DFT results

HSE06+D3 run on SiH2Br2 in C2/c finished: unit cell volume (40 atoms) = 995.5 Å³, volume per atom = 24.89 Å³
DFT-r2SCAN run on PdCu5Ga2 in Pbam finished: unit cell volume (Z = 2) = 201.6 Å³
DFT-PBEsol run on SmTl in Pm-3m finished: unit cell volume (Z = 1) = 58.17 Å³
r²SCAN+rVV10 run on C14H15NO in P-1 finished: cell volume = 531.3 Å³, number of atoms in the cell = 62
DFT-r2SCAN run on Ca2Ru3O8 in R-3m finished: unit cell volume (hexagonal axes, 78 atoms) = 982.8 Å³
DFT-r2SCAN run on RbVI3 in P6_3/mmc (remark: not the ground state) finished: unit cell volume (10 atoms) = 392.7 Å³
GFN1-xTB (tight binding) run on InGaBAlP4 in Pm finished: unit cell volume (8 atoms) = 163.0 Å³
DFT-r2SCAN run on La2Ag3Ga4Al in P-4m2 finished: unit cell volume (10 atoms) = 209.3 Å³
PET-OMat-S+D3(BJ) (machine-learned potential) run on Ga6Se5S in Cm finished: unit cell volume = 575.3 Å³, number of formula units Z = 2
SevenNet-0 (machine-learned potential) run on terbium gallium garnet (Tb3Ga5O12) finished: volume of the conventional unit cell = 1926 Å³, number of atoms in the cell = 160, volume per atom = 12.04 Å³
DFT-r2SCAN run on Pt3Ag7 in C2/m finished: cell volume = 330.6 Å³, number of atoms in the cell = 20, volume per atom = 16.53 Å³
DFT-PBEsol run on Ag5IO6 in R-3c finished: cell volume V (hexagonal axes) = 960.5 Å³, number of atoms in the cell = 72
DFT-r2SCAN run on Ba2CaBr6 in Immm finished: unit cell volume (Z = 2) = 641.7 Å³
DFT-HSE06 run on LiBa3SrB3N6 in R-3m finished: unit-cell volume (hexagonal axes, Z = 3) = 694.5 Å³
rVV10 run on Cs-I finished: unit cell volume = 200.5 Å³, number of atoms in the cell = 2
optB88-vdW run on PdPtSe2 in R3m finished: unit cell volume (hexagonal axes) = 246.8 Å³, number of atoms in the cell = 12, volume per atom = 20.56 Å³
DFT-PBEsol run on KCd4Bi3 in P4/mmm finished: unit cell volume = 249.6 Å³, number of formula units Z = 1, volume per atom = 31.20 Å³
DFT-HSE06 run on Be3(BO3)(CO3)(OH) in P2_1 finished: cell volume V = 250.4 Å³, number of formula units Z = 2, volume per atom = 9.630 Å³
DFT-r2SCAN run on Hf6BiTe in P4/mmm finished: unit cell volume (8 atoms) = 176.6 Å³, volume per atom = 22.08 Å³
DFT (LDA) run on Sn7Sb in I-42m finished: unit-cell volume (16 atoms) = 421.1 Å³
DFT (LDA) run on Rb2TeS2 in Cmc2_1 finished: volume of the unit cell = 583.9 Å³, number of atoms in the cell = 20
PET-OMat-S (machine-learned potential) run on Ca2Cu3Ga in R-3m finished: unit cell volume (hexagonal axes) = 328.7 Å³, number of atoms in the cell = 18, volume per atom = 18.26 Å³
MS0 run on Ti5Mo in P6/mmm finished: volume of the unit cell (Z = 1) = 99.44 Å³
DFT-PBEsol run on SiGe2N4 in I-42d finished: volume of the conventional unit cell = 299.9 Å³, number of formula units Z = 4, volume per atom = 10.71 Å³
MACE-MPA-0+D3(BJ) (machine-learned potential) run on Cs2SnHgBr6 in R-3 finished: cell volume (hexagonal axes) = 1111 Å³, number of atoms in the cell = 30, volume per atom = 37.05 Å³
DFT-r2SCAN run on Ag6SbAsO8 in P23 finished: conventional cell volume = 239.5 Å³, number of formula units Z = 1
MACE-MPA-0+D3(BJ) (machine-learned potential) run on La2ZnZrO6 in Fm-3m finished: volume of the conventional unit cell (Z = 4) = 533.7 Å³
r²SCAN+rVV10 run on CsKPtP2 in Cmcm finished: unit cell volume (20 atoms) = 553.0 Å³
DFT-PBEsol run on Na3CrH6 in C2/m finished: unit-cell volume (20 atoms) = 220.8 Å³, volume per atom = 11.04 Å³
PBE+D3(BJ) run on AgS in F-43m finished: volume of the unit cell (8 atoms) = 178.6 Å³
DFT (LDA) run on HfSi in P6_3/mmc finished: cell volume V (Z = 2) = 90.82 Å³
DFT-r2SCAN run on HfNb2Ir in F-43m finished: cell volume (16 atoms) = 276.8 Å³, volume per atom = 17.30 Å³